| Formula | Space group | Functional | Result |
|---|---|---|---|
| Ca₂O₃V | Immm | r2SCAN+D3(BJ) | conventional cell volume (Z = 2) 144.9 Å³ |
| Ag8Cu | R-3 | MEAM (force field) | cell volume (hexagonal axes, 27 atoms) 439.5 Å³ |
| Ni₆Ti₅Zr | Cmmm | r2SCAN meta-GGA | conventional cell volume (24 atoms) 334.6 Å³ |
| AsSbSe₃ | P3m1 | r2SCAN+rVV10 | unit cell volume (5 atoms) 127.1 Å³ |
| Mn₃NbO₆ | P1 | r2SCAN meta-GGA | conventional cell volume 112.2 Å³; number of formula units Z 1 |
| YScAl2O6 | P-3m1 | r2SCAN meta-GGA | unit cell volume (Z = 1) 110.5 Å³ |
| Al₂LiPd | Fm-3m | DFT (PBEsol) | volume of the unit cell 221.2 Å³; number of atoms in the cell 16; volume per atom 13.82 Å³ |
| N₂SSbZr₄ | P-6m2 | r2SCAN meta-GGA | volume of the conventional unit cell (Z = 1) 129.7 Å³ |
| Ca₇KO₁₆V₈ | C2 | HSE06 hybrid DFT | volume of the unit cell (64 atoms) 744.3 Å³; volume per atom 11.63 Å³ |
| Pd₄S | P-42₁c | MACE-MPA-0 (machine-learned potential) | unit cell volume 150.1 Å³; number of atoms in the cell 10 |
| PtNiIrAl3 | P4mm | DFT (PBEsol) | unit cell volume (6 atoms) 78.93 Å³; volume per atom 13.16 Å³ |
| In₃O₆V | R3 | r2SCAN+U | volume of the conventional unit cell (hexagonal axes) 362.4 Å³; number of atoms in the cell 30; volume per atom 12.08 Å³ |
| InS₄Sb | C2/m | DFT (PBEsol) | unit cell volume 272.9 Å³; number of formula units Z 2 |
| CN₂NbTa₂ | Pm | r2SCAN meta-GGA | unit-cell volume 70.03 Å³; number of atoms in the cell 6 |
| Cd₃Pb₂S₆Sn | P3m1 | DFT (PBEsol) | cell volume 266.9 Å³; number of formula units Z 1 |
| GeRuTa | Ima2 | r2SCAN meta-GGA | volume of the unit cell (36 atoms) 548.6 Å³; volume per atom 15.24 Å³ |
| tugarinovite (MoO₂) | - | DFT (PBE) | cell volume 134.0 Å³; number of atoms in the cell 12; volume per atom 11.17 Å³ |
| Ba2Pd4AuSb3 | P-4m2 | AM05 | unit cell volume (10 atoms) 231.4 Å³; volume per atom 23.14 Å³ |
| AuLiTe | P6₃/mmc | r2SCAN+SOC | volume of the conventional unit cell (Z = 2) 143.1 Å³; volume per atom 23.84 Å³ |
| BiInPb₃ | Cm | r2SCAN+rVV10 | volume of the unit cell 299.9 Å³; number of atoms in the cell 10; volume per atom 29.99 Å³ |
| AgCaH₆Rh | F-43m | optB88-vdW | unit cell volume 350.2 Å³; number of formula units Z 4 |
| MoNbO₄ | I-4m2 | DFT (PBEsol) | volume of the conventional unit cell 133.1 Å³; number of atoms in the cell 12 |
| Al₂Ga₅P₃Sb₄ | R3m | HSE06 hybrid DFT | unit-cell volume (hexagonal axes, Z = 3) 1057 Å³ |
| B19 NbPt | - | DFT (PBEsol) | cell volume 63.52 Å³; number of atoms in the cell 4; volume per atom 15.88 Å³ |
| filled skutterudite Fe₄P₁₂Pr | - | r2SCAN meta-GGA | volume of the unit cell (34 atoms) 474.3 Å³ |
| AlK₆Na₃Sb₄ | P6₃/mmc | r2SCAN+rVV10 | cell volume V (28 atoms) 926.0 Å³ |
| B₂CoFe₂Ni | Fmm2 | PET-OMat-S (machine-learned potential) | unit cell volume 212.2 Å³; number of atoms in the cell 24; volume per atom 8.841 Å³ |
| IrZr | Pmma | MACE-MPA-0 (machine-learned potential) | unit-cell volume 72.42 Å³; number of atoms in the cell 4 |
| CaMgO₆WY | Cm | DFT (PBEsol) | unit-cell volume 247.2 Å³; number of formula units Z 2; volume per atom 12.36 Å³ |
| Sr2Zr3O8 | C2/m | HSE06 hybrid DFT | cell volume V 398.4 Å³; number of atoms in the cell 26; volume per atom 15.32 Å³ |
| C₃Mn₂Y₂ | C2/m | r2SCAN meta-GGA | unit cell volume (Z = 2) 179.8 Å³; volume per atom 12.84 Å³ |
| Fe₂Ge₃La₂Si | Pm | DFT (PBEsol) | conventional cell volume 146.7 Å³; number of formula units Z 1 |